Simulation summary

formula & space group & system & theory & remark & result \\
\hline
LiAgAl₂Se₄ & I4̄ & - & DFT (r2SCAN) & - & shear modulus 19 GPa; Young's modulus 51 GPa \\
CaMg(AsO4)F & C2/c & - & DFT (r2SCAN) & elastically unstable & elastic constant (C46) 31.7 GPa \\
Cu2Sn3 & R-3c & (0001) surface, 10.5 Å film & BEEF-vdW & - & density of states within about 0.2 eV of the Fermi level 0.505 states/eV per atom \\
Zn₂TeSe & Cm & 600 K & r²SCAN+rVV10 & - & lattice thermal conductivity (a) 4.5 W/(m K); lattice thermal conductivity (b) 5.0 W/(m K); lattice thermal conductivity (c) 4.7 W/(m K) \\
KGd₂CuS₄ & Cmcm & - & DFT (r2SCAN) & - & mean Bader basin volume (K) 20.3 Å³; mean Bader basin volume (Gd) 16.6 Å³; mean Bader basin volume (Cu) 13.6 Å³; mean Bader basin volume (S) 29.8 Å³ \\
Y₃CoGa₅ & P6̄2m & - & DFT (r2SCAN) & - & permittivity at 633 nm (ε1) 3.4; permittivity at 633 nm (ε2) 26 \\
Y₃ZrIn₄ & P4/mmm & - & DFT (r2SCAN) & - & states at the Fermi level per eV per atom of its element (Y 4d) 0.53; states at the Fermi level per eV per atom of its element (Zr 4d) 0.89; states at the Fermi level per eV per atom of its element (In 5s) 0.049; states at the Fermi level per eV per atom of its element (In 5p) 0.18 \\
I4/mmm WSi2(001) on I-42d CuAlS2(101) & - & - & r²SCAN+rVV10 & - & shortest distance across 2.20 Å; interface dipole -0.169 eV \\